Computed values

When the W-Pd-Ag compound WPd5Ag2 [I4/mmm, no. 139] is calculated with r2SCAN, the unscreened free-electron (Drude) plasma energy is 3.49 eV, the lowest principal unscreened plasma frequency is 2.66 eV, the lowest-energy plasmon is 21.98 eV, the plasmonic figure of merit −ε′/ε″ at 633 nm is 0.14, the percentage of solar radiation absorbed by an opaque slab is 36 % and the fraction of daylight transmitted by a 10-nm-thick film is 12 %.
We ran r2SCAN on Y2PdGa2 [C2/m] and found that its unscreened free-electron (Drude) plasma energy is 3.03 eV, its lowest principal unscreened plasma frequency is 1.79 eV, its lowest-energy plasmon is 13.37 eV, its plasmonic figure of merit −ε′/ε″ at 633 nm is 0.42, its percentage of solar radiation absorbed by an opaque slab is 43 % and its fraction of daylight transmitted by a 10-nm-thick film is 38 %.